Calculated properties

Task: estimate the r2SCAN+rVV10 and r2SCAN result for KH7C3O3 in C2/m.
Answer: strongest infrared line 2267 cm-1, strongest infrared line's intensity 5170 km/mol, total infrared intensity 10923 km/mol and highest polar longitudinal frequency 2956 cm-1

Task: estimate the r2SCAN+U and HSE06 result for YBi2MnO6 in P1.
Answer: strongest infrared line 543 cm-1, strongest infrared line's intensity 963 km/mol, total infrared intensity 9715 km/mol and highest polar longitudinal frequency 676 cm-1

Task: estimate the DFT (r2SCAN) result for SrSc2O4 in Cmcm.
Answer: strongest infrared line 387 cm-1, strongest infrared line's intensity 1860 km/mol, total infrared intensity 6994 km/mol and highest polar longitudinal frequency 703 cm-1

Q: What does DFT (r2SCAN) give for K3VO2(SO4)2 in P21?
A: The strongest infrared line is 1176 cm-1, the strongest infrared line's intensity is 814 km/mol, the total infrared intensity is 6760 km/mol and the highest polar longitudinal frequency is 1295 cm-1.

Q: What does r2SCAN+rVV10 and r2SCAN give for TlPb2Cl5 in P21/c?
A: The strongest infrared line is 81 cm-1, the strongest infrared line's intensity is 318 km/mol, the total infrared intensity is 1864 km/mol and the highest polar longitudinal frequency is 226 cm-1.

Q: What does DFT (r2SCAN) give for warwickite MgScO(BO3)?
A: The strongest infrared line is 1220 cm-1, the strongest infrared line's intensity is 1131 km/mol, the total infrared intensity is 5863 km/mol and the highest polar longitudinal frequency is 1428 cm-1.

Q: What does r2SCAN+rVV10 and r2SCAN give for tetragonal CsAgCl2?
A: The strongest infrared line is 148 cm-1, the strongest infrared line's intensity is 119 km/mol, the total infrared intensity is 338 km/mol and the highest polar longitudinal frequency is 242 cm-1.

Q: What does r2SCAN and HSE06 give for Pb2Cu(BO3)2 in P21/c?
A: The strongest infrared line is 1257 cm-1, the strongest infrared line's intensity is 2891 km/mol, the total infrared intensity is 9042 km/mol and the highest polar longitudinal frequency is 1354 cm-1.

Task: estimate the DFT (r2SCAN) result for Ruddlesden-Popper SrLa2Al2O7 in I4/mmm.
Answer: strongest infrared line 436 cm-1, strongest infrared line's intensity 3187 km/mol, total infrared intensity 10315 km/mol and highest polar longitudinal frequency 807 cm-1

Task: estimate the r2SCAN+U and HSE06 result for Cu3TiO4 in C2/m.
Answer: strongest infrared line 249 cm-1, strongest infrared line's intensity 2667 km/mol and total infrared intensity 7176 km/mol

Q: What does DFT (r2SCAN) give for Ca2B2O5 in P21/c?
A: The strongest infrared line is 1144 cm-1, the strongest infrared line's intensity is 1490 km/mol, the total infrared intensity is 6944 km/mol and the highest polar longitudinal frequency is 1503 cm-1.

Task: estimate the r2SCAN+rVV10 and r2SCAN result for RbTbSe2 in R-3m.
Answer: strongest infrared line 125 cm-1, strongest infrared line's intensity 607 km/mol, total infrared intensity 749 km/mol and highest polar longitudinal frequency 202 cm-1